Simulation summary

DFT (LDA) gives CoTa [Cmcm] a unit cell volume (8 atoms) of 108.4 Å³ and a volume per atom of 13.56 Å³.

DFT (PBEsol) predicts that AsGa5P4 [Imm2] has a unit cell volume of 411.3 Å³, a number of formula units Z of 2 and a volume per atom of 20.56 Å³.

r²SCAN+SOC predicts that Cd3MgS2Se2 [R-3m] has a unit cell volume (hexagonal axes) of 503.4 Å³ and a number of formula units Z of 3.

DFT (r2SCAN) predicts that PtPS [P21/c] has a unit cell volume (12 atoms) of 213.7 Å³.

EAM (force field) predicts that NiPtTa5Ti [Pmm2] has a unit cell volume (Z = 1) of 138.5 Å³.

r²SCAN+rVV10 predicts that Ba2GeS4 [Pnma] has a unit cell volume (28 atoms) of 751.8 Å³.

r²SCAN+U gives CuFeO5Y2 [Pnma] a unit cell volume (Z = 4) of 495.4 Å³.

DFT (r2SCAN) predicts that MgN6Zr5 [C2/m] has a unit cell volume of 283.2 Å³, a number of atoms in the cell of 24 and a volume per atom of 11.80 Å³.

DFT (LDA) predicts that ordered InP0.2Sb0.8 [I-4] has a unit cell volume of 624.1 Å³, a number of atoms in the cell of 20 and a volume per atom of 31.20 Å³.

PBEsol+D3(BJ) predicts that AgLiO4S [I-4] has a unit cell volume of 187.2 Å³ and a number of formula units Z of 2.

DFT (r2SCAN) gives MoScSi [Pnma] a unit cell volume of 202.4 Å³ and a number of atoms in the cell of 12.

B3LYP gives dicobalt silicide [Pnma] a unit cell volume of 134.3 Å³ and a number of atoms in the cell of 12.

rVV10 predicts that BrFPb [P2_1/m] has a unit cell volume of 163.3 Å³, a number of atoms in the cell of 6 and a volume per atom of 27.21 Å³.

DFT (r2SCAN) predicts that CoGeNiSbZr2 [P2_1/m] has a unit cell volume (Z = 2) of 201.0 Å³ and a volume per atom of 16.75 Å³.

r²SCAN+D4 gives GeTeZr [P4/nmm] a unit cell volume of 139.4 Å³ and a number of formula units Z of 2.

DFT (PBEsol) predicts that In5La4S13 [Pbam] has a unit cell volume (44 atoms) of 1013 Å³.

DFT (PBEsol) gives InN2Y [P4/mmm] a unit cell volume of 54.26 Å³ and a number of atoms in the cell of 4.

SCAN gives BaCu2O4 [Cmmm] a unit cell volume of 217.6 Å³ and a number of atoms in the cell of 14.

DFT (PBEsol) predicts that CdCo2NNi [P4/mmm] has a unit cell volume (5 atoms) of 54.29 Å³ and a volume per atom of 10.86 Å³.

DFT (PBEsol) predicts that Zr2N2O [I4/mmm] (remark: doubtful) has a unit cell volume (Z = 2) of 174.0 Å³.

DFT (r2SCAN) predicts that NbMo5PtIr [Pmm2] has a unit cell volume (Z = 1) of 125.6 Å³ and a volume per atom of 15.70 Å³.

PBEsol+D3 gives Br2Li4O [I4/mmm] a unit cell volume of 202.0 Å³, a number of formula units Z of 2 and a volume per atom of 14.43 Å³.

r²SCAN+rVV10 predicts that dibarium ferrite [Pmna] has a unit cell volume of 255.4 Å³ and a number of formula units Z of 2.

hybrid DFT (HSE06) predicts that α-lithium iodate has a unit cell volume (10 atoms) of 136.0 Å³.

hybrid DFT (HSE06) gives CsSe2Ti [C2/c] a unit cell volume of 586.4 Å³ and a number of atoms in the cell of 16.

DFT (r2SCAN) predicts that Nb2CuAl3 [R-3m] has a unit cell volume (hexagonal axes, 18 atoms) of 271.3 Å³ and a volume per atom of 15.07 Å³.

r²SCAN+SOC gives CaGePd2Si [I4mm] a unit cell volume (Z = 2) of 179.9 Å³.

rev-vdW-DF2 gives PtSe2Te2Zr [P-3m1] a unit cell volume (Z = 1) of 154.8 Å³.

DFT (r2SCAN) predicts that calcium nickel nitride [P4_2/mmc] has a unit cell volume (6 atoms) of 87.42 Å³ and a volume per atom of 14.57 Å³.

DFT (PBEsol) predicts that Ge2MnPt7 [I4/mmm] has a unit cell volume (20 atoms) of 313.6 Å³ and a volume per atom of 15.68 Å³.

DFT (PBEsol) gives BaCuGa2 [Cmcm] a unit cell volume of 352.5 Å³ and a number of formula units Z of 4.

r²SCAN+rVV10 gives CsH4N2Rb [Pm] a unit cell volume (8 atoms) of 127.2 Å³ and a volume per atom of 15.90 Å³.